Calculated properties

Task: estimate the DFT (PBEsol) result for intermetallic Sc$_3$TiPd$_4$ [I4/mmm, No. 139] (ε$_{biax}$ = +2% in the (001) plane, all other strains zero).
Answer: D(E) averaged from about 0.2 eV below to about 0.2 eV above E$_F$ 0.972 states/eV per atom, elastic strain energy 10.72 meV atom⁻¹ and average in-plane stress (σ$_{xx}$ + σ$_{yy}$)/2 (tensile > 0) 5.151 GPa

Task: estimate the hybrid DFT (HSE06) result for La2AgHg [Fm-3m] (remark: doubtful).
Answer: D(E) averaged from about 0.2 eV below to about 0.2 eV above E$_F$ 0.705 states/eV per atom

Task: estimate the DFT (PBEsol) result for Au$_2$Sb$_2$Sn [P3m1, No. 156].
Answer: D(E) averaged from about 0.2 eV below to about 0.2 eV above E$_F$ 0.481 states/eV per atom

Q: What does mBEEF give for the molybdenum nitride Mo$_2$N [Pmmn, No. 59]?
A: The D(E) averaged from about 0.2 eV below to about 0.2 eV above E$_F$ is 0.342 states/eV per atom.

Q: What does DFT (r2SCAN) give for Ge$_3$SiTi$_4$ [Cm, No. 8] (in the Sn$_4$SiGe$_3$ lattice)?
A: The D(E) averaged from about 0.2 eV below to about 0.2 eV above E$_F$ is 0.675 states/eV per atom, the spin polarization around the Fermi energy is 37.90 % and the maximum local spin moment is 0.988 μ_B.

Q: What does r2SCAN-L give for RuCoPbO6 [P312]?
A: The D(E) averaged from about 0.2 eV below to about 0.2 eV above E$_F$ is 0.321 states/eV per atom, the spin polarization around the Fermi energy is 73.79 % and the maximum local spin moment is 0.932 μ_B.

Task: estimate the HISS result for TiTaAgAl [Pmmm].
Answer: D(E) averaged from about 0.2 eV below to about 0.2 eV above E$_F$ 0.511 states/eV per atom and mean Fermi speed 5.151 10⁵ m/s

Q: What does vdW-DF give for the nickel silver oxide NiAg$_3$O$_6$ [Cmmm, No. 65]?
A: The D(E) averaged from about 0.2 eV below to about 0.2 eV above E$_F$ is 0.971 states/eV per atom.

Q: What does DFT (LDA) give for the nickel telluride NiTe$_2$ [Pnnm, No. 58]?
A: The D(E) averaged from about 0.2 eV below to about 0.2 eV above E$_F$ is 0.589 states/eV per atom.

Q: What does vdW-DF-cx give for rutile VO2 [P42/mnm] (+2.4% uniaxial strain along [110], other dimensions held)?
A: The D(E) averaged from about 0.2 eV below to about 0.2 eV above E$_F$ is 0.530 states/eV per atom, the spin polarization around the Fermi energy is 94.39 % and the maximum local spin moment is 1.056 μ_B.

Q: What does AM05 give for the vanadium nickel silicide V$_2$NiSi$_2$ [Immm, No. 71] (in the Nb$_2$NiSi$_2$ lattice)?
A: The D(E) averaged from about 0.2 eV below to about 0.2 eV above E$_F$ is 0.603 states/eV per atom.

Task: estimate the hybrid DFT (HSE06) result for intermetallic Ta$_4$FeCo [I422, No. 97] (under +4.5% shear between [110] and [001]).
Answer: D(E) averaged from about 0.2 eV below to about 0.2 eV above E$_F$ 0.649 states/eV per atom, elastic strain energy 6.550 meV atom⁻¹ and shearing stress 3.034 GPa

Task: estimate the PBEsol+SOC result for MoPt2 [Immm] (-1.5% uniaxial strain along [100], other dimensions held).
Answer: D(E) averaged from about 0.2 eV below to about 0.2 eV above E$_F$ 0.617 states/eV per atom and mean Fermi speed 4.995 10⁵ m/s

Q: What does DFT (LDA) give for the titanium cobalt arsenide TiCo$_2$As$_2$ [P$\bar{3}$m1, No. 164] (+1% uniaxial deformation along [1$\bar{1}$00])?
A: The D(E) averaged from about 0.2 eV below to about 0.2 eV above E$_F$ is 0.869 states/eV per atom.

Task: estimate the HISS+SOC result for intermetallic TiMo$_2$Pt$_2$Al$_3$ [P4mm, No. 99].
Answer: D(E) averaged from about 0.2 eV below to about 0.2 eV above E$_F$ 0.263 states/eV per atom

Task: estimate the r2SCAN+rVV10 result for CMgScSnTi [Pmmm, No. 47] (+0.75% uniaxial deformation along [010]).
Answer: D(E) averaged from about 0.2 eV below to about 0.2 eV above E$_F$ 0.548 states/eV per atom, elastic strain energy 0.565 meV atom⁻¹ and longitudinal stress in uniaxial tension (+) or compression (−) 1.354 GPa

Q: What does vdW-DF3-opt2 give for BaCuOS [Pmmm, No. 47] (-1.5% uniaxial deformation along [001])?
A: The D(E) averaged from about 0.2 eV below to about 0.2 eV above E$_F$ is 0.404 states/eV per atom, the mean Fermi speed is 4.385 10⁵ m/s, the elastic strain energy is 0.652 meV atom⁻¹ and the longitudinal stress in uniaxial tension (+) or compression (−) is -0.640 GPa.

Task: estimate the vdW-DF-cx result for YZnAl [P63/mmc] (-3.6% biaxial strain in the (0001) plane, other dimensions held) (remark: doubtful: the average over energy may be far from the value at the Fermi level itself, and can even change the other way).
Answer: D(E) averaged from about 0.2 eV below to about 0.2 eV above E$_F$ 0.565 states/eV per atom

Q: What does r2SCAN+SOC give for the hafnium titanium vanadium nitride HfTiV$_2$N$_4$ [R3m, No. 160]?
A: The D(E) averaged from about 0.2 eV below to about 0.2 eV above E$_F$ is 0.566 states/eV per atom.

Task: estimate the WC result for the strontium nickel manganese germanide SrNiMnGe$_2$ [I$\bar{4}$m2, No. 119] (ε$_{biax}$ = -1.5% in the (110) plane).
Answer: D(E) averaged from about 0.2 eV below to about 0.2 eV above E$_F$ 0.607 states/eV per atom, spin polarization around the Fermi energy 14.99 % and maximum local spin moment 2.810 μ_B

Q: What does DFT (LDA) give for the yttrium hafnium nitride YHfN [P$\bar{6}$m2, No. 187]?
A: The D(E) averaged from about 0.2 eV below to about 0.2 eV above E$_F$ is 0.410 states/eV per atom.

Task: estimate the hybrid DFT (HSE06) result for an intermetallic CoNi$_2$Zn(10$\bar{1}$0) slab [R$\bar{3}$m, No. 166] (d$_{slab}$ = 4.3 Å).
Answer: D(E) averaged from about 0.2 eV below to about 0.2 eV above E$_F$ 0.288 states/eV per atom, spin polarization around the Fermi energy -8.55 % and maximum local spin moment 2.259 μ_B

Task: estimate the AM05 result for intermetallic BaLa$_2$Cd [P4mm, No. 99].
Answer: D(E) averaged from about 0.2 eV below to about 0.2 eV above E$_F$ 1.273 states/eV per atom

Q: What does DFT (LDA) give for the sodium silver gold telluride Na$_2$AgAuTe$_2$ [P$\bar{6}$m2, No. 187]?
A: The D(E) averaged from about 0.2 eV below to about 0.2 eV above E$_F$ is 0.028 states/eV per atom.